Calculated properties

At the r2SCAN with HSE06 band edges level, As at the S position in strontium trisulfide (SrS3) [P-421m] (crystallographic site 2c, frac. coords. [0, 0.5, 0.19]) (remark: further charges may be stable) shows an acceptor level (0/-1) above Ev of 1.32 eV and an acceptor level (0/-1) below Ec of 1.26 eV.
At the HSE06 hybrid DFT level, H in an interstitial position in Zr3O3N2 [Cmcm] (remark: further charges may be stable) shows a transition level (+1/-1) above Ev of 2.92 eV and a transition level (+1/-1) below Ec of 1.16 eV.
At the HSE06 hybrid DFT level, a vacancy on the Ge sublattice in BaSrGeS4 [P21/m] (remark: By its imaginary polar vibration the perfect crystal would distort at 0 K, and these numbers are for the undistorted form) shows a transition level (+2/0) above Ev of 1.36 eV, a transition level (+2/0) below Ec of 2.18 eV, a transition level (0/-2) above Ev of 1.75 eV, a transition level (0/-2) below Ec of 1.79 eV, a transition level (-2/-4) above Ev of 2.41 eV and a transition level (-2/-4) below Ec of 1.13 eV.
According to DD-RSH-CAM, S vacancy in Cu3P4S3Br3 [Pnma] (site 4c at 0.44 0.25 0.38) has an acceptor level (0/-1) above Ev of 2.80 eV, an acceptor level (0/-1) below Ec of 0.87 eV, a double acceptor level (-1/-2) above Ev of 3.43 eV and a double acceptor level (-1/-2) below Ec of 0.24 eV.
According to r2SCAN+rVV10 with HSE06 band edges, a vacancy on the Mo sublattice in bulk Janus 2H-molybdenum sulfoselenide has an acceptor level (0/-1) above Ev of 0.42 eV, an acceptor level (0/-1) below Ec of 0.94 eV, a double acceptor level (-1/-2) above Ev of 0.93 eV, a double acceptor level (-1/-2) below Ec of 0.43 eV, a triple acceptor level (-2/-3) above Ev of 1.26 eV and a triple acceptor level (-2/-3) below Ec of 0.10 eV.
According to HSE06 hybrid DFT, C on As's site in Sr2Zn2As3 [C2/m] (site 4i at 0.11 0 0.96) has an acceptor level (0/-1) above Ev of 0.02 eV and an acceptor level (0/-1) below Ec of 0.64 eV.
According to r2SCAN with HSE06 band edges, Sn vacancy in α-PbO2-type SnO2 [Pbcn] has a donor level (+1/0) above Ev of 1.82 eV and a donor level (+1/0) below Ec of 1.31 eV.
According to DD-RSH-CAM, O vacancy in Ba7Zr(BO3)6 [R-3] (site 18f at 0.04 0.87 0.17) has a double donor level (+2/+1) above Ev of 4.39 eV, a double donor level (+2/+1) below Ec of 3.44 eV, a donor level (+1/0) above Ev of 4.88 eV, a donor level (+1/0) below Ec of 2.95 eV, an acceptor level (0/-1) above Ev of 6.84 eV and an acceptor level (0/-1) below Ec of 0.99 eV.
According to r2SCAN with HSE06 band edges, H in an interstitial position in VRuAs [F-43m] (remark: further charges may be stable) has a transition level (+1/-1) above Ev of 1.14 eV and a transition level (+1/-1) below Ec of 0.03 eV.
At the HSE06 hybrid DFT level, interstitial Cd in cadmium orthoarsenate (Cd3(AsO4)2) [P21/c] (remark: further charges may be stable) shows a double donor level (+2/+1) above Ev of 3.35 eV, a double donor level (+2/+1) below Ec of 0.15 eV, a donor level (+1/0) above Ev of 3.47 eV and a donor level (+1/0) below Ec of 0.04 eV.
According to r2SCAN with HSE06 band edges, a vacancy on the N sublattice in Ca3AlN3 [P21/c] (site multiplicity 4, Wyckoff letter e, coordinates 0.34 0.07 0.68) has a triple donor level (+3/+2) above Ev of 0.46 eV, a triple donor level (+3/+2) below Ec of 3.18 eV, a double donor level (+2/+1) above Ev of 1.30 eV, a double donor level (+2/+1) below Ec of 2.34 eV, a donor level (+1/0) above Ev of 3.16 eV and a donor level (+1/0) below Ec of 0.48 eV.
At the r2SCAN+rVV10 with HSE06 band edges level, Cr at the Cu position in La3CuSiSe7 [P63] shows a double donor level (+2/+1) above Ev of 0.96 eV, a double donor level (+2/+1) below Ec of 1.31 eV, a donor level (+1/0) above Ev of 1.36 eV and a donor level (+1/0) below Ec of 0.92 eV.
According to r2SCAN with HSE06 band edges, Si at the Ga position in Na8Ga2O7 [P21/c] (site multiplicity 4, Wyckoff letter e, coordinates 0.41 0.2 0.23) has a donor level (+1/0) above Ev of 3.90 eV and a donor level (+1/0) below Ec of 0.08 eV.
According to r2SCAN with HSE06 band edges, Mg at the Cu position in HoCuS2 [Pnma] (remark: 4f levels left out) has a donor level (+1/0) above Ev of 2.58 eV and a donor level (+1/0) below Ec of 0.05 eV.
At the r2SCAN with HSE06 band edges level, H in an interstitial position in CuGa2AsSe2 [I-4m2] (remark: further charges may be stable) shows a transition level (+1/-1) above Ev of 0.83 eV and a transition level (+1/-1) below Ec of 0.05 eV.
At the r2SCAN meta-GGA level, a complex of a vacancy on the Sr sublattice and Mg at the Ti position in tetragonal strontium titanium trioxide (remark: sensitive to the host's soft mode; the perfect host can distort, which the reference lacks; the host may rearrange around Mg_Ti–v_Sr(0); Mg_Ti–v_Sr(-4) may not be converged) shows a transition level (0/-4) above Ev of 0.08 eV.
According to r2SCAN+rVV10 with HSE06 band edges, Si at the As position in RbGe3As3 [Pnma] (crystallographic site 4c, frac. coords. [0.04, 0.25, 0.87]) has an acceptor level (0/-1) above Ev of 0.06 eV and an acceptor level (0/-1) below Ec of 1.16 eV.
At the HSE06 hybrid DFT level, N at the O position in ScInO3 [R-3] (remark: further charges may be stable) shows a transition level (+3/0) above Ev of 1.69 eV, a transition level (+3/0) below Ec of 3.19 eV, an acceptor level (0/-1) above Ev of 2.33 eV and an acceptor level (0/-1) below Ec of 2.54 eV.
At the r2SCAN meta-GGA level, C on N's site next to interstitial H in BN [F-43m] shows a transition level (0/-2) above Ev of 4.75 eV.
According to HSE06 hybrid DFT, Mn at the Ca position in calcium nitride fluoride (Ca2NF) [Fd-3m] has a transition level (+2/0) above Ev of 1.13 eV, a transition level (+2/0) below Ec of 1.86 eV, an acceptor level (0/-1) above Ev of 1.87 eV, an acceptor level (0/-1) below Ec of 1.13 eV, a double acceptor level (-1/-2) above Ev of 2.38 eV and a double acceptor level (-1/-2) below Ec of 0.61 eV.
According to DD-RSH-CAM, a vacancy on the Zn sublattice in ZnInAlO4 [Cmcm] (remark: further charges may be stable) has a transition level (+2/0) above Ev of 0.93 eV, a transition level (+2/0) below Ec of 3.95 eV, an acceptor level (0/-1) above Ev of 2.58 eV, an acceptor level (0/-1) below Ec of 2.31 eV, a double acceptor level (-1/-2) above Ev of 2.92 eV and a double acceptor level (-1/-2) below Ec of 1.97 eV.
According to HSE06 hybrid DFT, N at the O position in LaPdSbO6 [P312] has an acceptor level (0/-1) above Ev of 2.56 eV and an acceptor level (0/-1) below Ec of 0.99 eV.
According to HSE06 hybrid DFT, H in an interstitial position in La3AgSiSe7 [P63] has a transition level (+1/-1) above Ev of 1.20 eV and a transition level (+1/-1) below Ec of 1.15 eV.
According to HSE06 hybrid DFT, a complex of a vacancy on the Si sublattice and C at the Si position in zincblende Si0.5Ge0.5 (chemically ordered alloy) (remark: C_Si–v_Si(-2) can rearrange into a lower defect; C_Si–v_Si can rearrange into a lower defect) has a double acceptor level (-1/-2) above Ev of 0.71 eV and a double acceptor level (-1/-2) below Ec of 0.38 eV.
According to r2SCAN+rVV10 with HSE06 band edges, Ba at the Rb position in Rb2Hg3S4 [Ibam] has a transition level (+1/-1) above Ev of 2.29 eV and a transition level (+1/-1) below Ec of 0.44 eV.
At the DD-RSH-CAM level, P vacancy in ZnGeAsP [Cc] (remark: further charges may be stable) shows a donor level (+1/0) above Ev of 0.53 eV, a donor level (+1/0) below Ec of 1.16 eV, an acceptor level (0/-1) above Ev of 0.79 eV, an acceptor level (0/-1) below Ec of 0.90 eV, a transition level (-1/-3) above Ev of 1.62 eV and a transition level (-1/-3) below Ec of 0.07 eV.
According to r2SCAN+rVV10 with HSE06 band edges, a vacancy on the Al sublattice in Al2TeSe2 [I41md] has a donor level (+1/0) above Ev of 0.60 eV, a donor level (+1/0) below Ec of 2.68 eV, an acceptor level (0/-1) above Ev of 0.88 eV, an acceptor level (0/-1) below Ec of 2.41 eV, a transition level (-1/-3) above Ev of 1.76 eV and a transition level (-1/-3) below Ec of 1.52 eV.
According to r2SCAN with HSE06 band edges, a vacancy on the F sublattice in BaGa(BO3)F2 [P63/m] has a transition level (+1/-1) above Ev of 5.00 eV and a transition level (+1/-1) below Ec of 2.21 eV.
At the r2SCAN meta-GGA level, Be on Ga's site next to Li on Ga's site in beta-Ga2O3 [C2/m] (remark: the host may rearrange around Be_Ga–Li_Ga(+2); the host may rearrange around Be_Ga–Li_Ga(+1)) shows a double donor level (+2/+1) above Ev of -0.38 eV.
At the DD-RSH-CAM level, I at the Se position in RbAgSe4 [P212121] (position 4a, x/a = 0.19, y/b = 0.86, z/c = 0.1) shows a donor level (+1/0) above Ev of 0.94 eV, a donor level (+1/0) below Ec of 1.36 eV, an acceptor level (0/-1) above Ev of 1.25 eV and an acceptor level (0/-1) below Ec of 1.05 eV.
At the r2SCAN+rVV10 with HSE06 band edges level, Sb on Sn's site in Mg2SnSiAs4 [I-4] shows a donor level (+1/0) above Ev of 1.30 eV, a donor level (+1/0) below Ec of 0.59 eV, an acceptor level (0/-1) above Ev of 1.69 eV and an acceptor level (0/-1) below Ec of 0.21 eV.
At the HSE06 hybrid DFT level, C at the N position in ordered In0.75Ga0.25N [Cm] (position 2a, x/a = 0.43, y/b = 0, z/c = 0.1) (remark: further charges may be stable) shows a triple donor level (+3/+2) above Ev of 0.96 eV, a triple donor level (+3/+2) below Ec of 0.06 eV, a double donor level (+2/+1) above Ev of 0.99 eV, a double donor level (+2/+1) below Ec of 0.03 eV, a donor level (+1/0) above Ev of 1.02 eV and a donor level (+1/0) below Ec of 0.00 eV.